Calculated properties

formula & symmetry & case & theory & remark & result \\
\hline
Pd$_{12}$NbZrSb$_2$ & I4/mmm, tetragonal & under uniaxial strain of -0.8% in the [100] direction & PET-OMat-S (machine-learned potential) & - & strain energy per atom 0.293 meV atom⁻¹; uniaxial stress (tension positive) -0.709 GPa \\
Sc$_2$VO$_8$As & I$\bar{4}$m2, tetragonal & positive charge carriers (holes) & r2SCAN+SOC & - & peak τ-scaled power factor σS²/τ at 300 K 10 ×10¹⁰ W/(m K² s); peak τ-scaled power factor σS²/τ at 600 K 30 ×10¹⁰ W/(m K² s); peak τ-scaled power factor σS²/τ at 900 K 43 ×10¹⁰ W/(m K² s) \\
PtRh$_3$Cr$_4$ & Pmma, orthorhombic & - & DFT-r2SCAN & - & average Cr Bader charge 0.85 e; average Rh Bader charge -0.75 e; average Pt Bader charge -1.13 e \\
SnMg$_2$SiP$_4$ & I$\bar{4}$, tetragonal & - & DFT-HSE06 & - & E$_{form}$ -0.44 eV/atom \\
Chevrel phase Mo$_6$LiSe$_8$ & - & - & DFT-r2SCAN & - & unscreened intraband plasma energy 1.42 eV; smallest eigenvalue of the unscreened plasma frequency tensor 1.24 eV; position of the lowest plasmon resonance 21.76 eV; percentage of solar radiation absorbed by an opaque slab 63 %; daylight transmittance of a 10 nm film 33 %; width of the hyperbolic frequency range 0.00 eV \\
Ce$_2$SbO$_2$ & I4/mmm, tetragonal & - & DFT-r2SCAN & - & saturation magnetization 0.17 T; electron spin polarisation at ε$_F$ 78 % \\
HfZrO4 & I41md & - & r2SCAN shifted to the HSE06 gap & - & n$_o$(589 nm) 2.04; refractive index n in the crystallographic c direction at λ = 589 nm 2.15 \\
AuAg$_3$Ca$_2$ & Cm, monoclinic & - & DFT-r2SCAN & - & shear elastic modulus 17.1 GPa; modulus of elasticity in tension 46.9 GPa; Poisson's ratio ν 0.37; density 7.30 g/cm^3; incompressibility K 59.4 GPa; universal elastic anisotropy (A$_U$) 0.98 \\
Mo (110)/Ta-terminated Ta$_2$N (0001) interface & - & - & r2SCAN+rVV10 & - & separation work 6.36 J/m2; W$_{ad}$ (capped at 2γ_metal) 6.36 J/m2; equilibrium contact angle 28 °; film–substrate separation 2.25 Å \\
La$_2$Si$_3$O$_9$ & P6$_3$/m, hexagonal & - & a calculation of Ce³⁺'s light (r2SCAN+U ΔSCF and a learned potential's force constants) & - & width per band of the emission doublet of trivalent cerium at 300 K 425 meV \\
Fr$_2$MnFeC$_6$N$_6$ & Fm$\bar{3}$m, cubic & - & DFT-HSE06 & - & computed lowest direct bandgap 5.25 eV; computed fundamental gap including spin–orbit effects 4.90 eV \\
Ti5VPt2 & P-4m2 & - & DFT-r2SCAN & - & Fermi-level DOS projected onto Ti 3d orbitals (per eV per Ti atom) 0.83; Fermi-level DOS projected onto V 3d orbitals (per eV per V atom) 1.02; Fermi-level DOS projected onto Pt 5d orbitals (per eV per Pt atom) 0.22 \\
PdCr$_2$C & R3m, rhombohedral & - & DFT-r2SCAN & - & principal EFG component V$_{zz}$ at the Pd site 9.51 ×10²¹ V/m²; electric field gradient asymmetry η at the palladium nucleus 0.00; size of the Pd NMR quadrupolar coupling C$_Q$ 152 MHz; position of the highest-frequency peak in the palladium NQR spectrum 45.5 MHz; principal EFG component V$_{zz}$ at the C site 0.02 ×10²¹ V/m² \\
3R-calcium digermanide & - & positive charge carriers (holes) & r2SCAN+SOC & The undoped crystal's own electrons and holes change the coefficient by 10 μV/K or more up to 10²⁰ per cm³ at 300 K, up to 10²⁰ at 600 K and up to 10²⁰ at 900 K, and the second set's often at heavier doping and lower temperature too. Those values, of which some even have their sign reversed, hang on the overlap, and on giving electrons and holes the same relaxation time. r2SCAN can close a real gap & peak τ-scaled power factor σS²/τ at 300 K 0.49 ×10¹⁰ W/(m K² s); peak τ-scaled power factor σS²/τ at 600 K 1.7 ×10¹⁰ W/(m K² s); peak τ-scaled power factor σS²/τ at 900 K 2.5 ×10¹⁰ W/(m K² s) \\
CdBaNaSb & P4/nmm, tetragonal & - & DFT-r2SCAN & - & E$_{form}$ -0.50 eV/atom \\
Hf$_4$SiN$_3$ & P6$_3$/mmc, hexagonal & neutral C interstitial (C$_{i}$), 48-atom supercell, elemental reference states & WC & doubtful: it includes the strain energy of another functional's geometry & defect formation enthalpy ΔH$_f$ 0.18 eV \\
Al2WCN2 & P3m1 & - & DFT-PBEsol & - & E$_{form}$ -0.73 eV/atom \\
Ti$_5$NbC$_6$ & P$\bar{3}$m1, trigonal & - & PBEsol+SOC & - & density of states N(E) averaged over approximately E$_F$ ± 0.4 eV 0.228 states/eV per atom \\
W$_{0.55}$Si$_{0.21}$P$_{0.24}$ glass & - & - & DFT-r2SCAN & a learned potential made the glass; this method failed its lab check & thermal conductivity at 600 K 7.38 W/m-K \\
C$_{20}$H$_{16}$F$_8$I$_4$O$_4$ & P$\bar{1}$, triclinic & - & r2SCAN+rVV10 & - & C 2p PDOS per atom integrated over occupied states 2.5; centroid of the occupied C 2p PDOS (E$_{VBM}$ = 0) -5.57 eV; H 1s PDOS per atom integrated over occupied states 0.7; centroid of the occupied H 1s PDOS (E$_{VBM}$ = 0) -5.27 eV; O 2p PDOS per atom integrated over occupied states 4.5; centroid of the occupied O 2p PDOS (E$_{VBM}$ = 0) -3.72 eV \\
tetragonal double perovskite barium yttrium tantalate & - & K atom occupying a Ba lattice site (KBa), optimal growth conditions for forming the defect & r2SCAN with HSE06 band edges & - & charge-state +1 formation energy (E$_F$ at the VB maximum) 0.95 eV; charge-state 0 formation energy (E$_F$ at the VB maximum) 1.18 eV; charge-state -1 formation energy (E$_F$ at the VB maximum) 1.89 eV \\
PbGe$_{0.5}$Hf$_{0.5}$O$_3$/BaTi$_{0.5}$Hf$_{0.5}$O$_3$ heterojunction on NdScO$_3$(001) & - & - & a dielectric-dependent hybrid+SOC & this method failed a lab check: barrier for electrons & conduction band discontinuity ΔE$_c$ (positive if higher in BaTi0.5Hf0.5O3) 0.167 eV \\
PbSn2S2Se & Cmc21 & (110) surface, 11.3 Å film & DFT-HSE06 & doubtful: the cell's symmetry or starting geometry may have kept it from a lower structure & surface energy 0.03 J/m2 \\
ZrBa$_4$O$_6$(01$\bar{1}$2) & R$\bar{3}$c, rhombohedral & half a plane of Ba termination above O, from the bulk band edges & DFT-HSE06 & - & surface ionisation energy 3.21 eV \\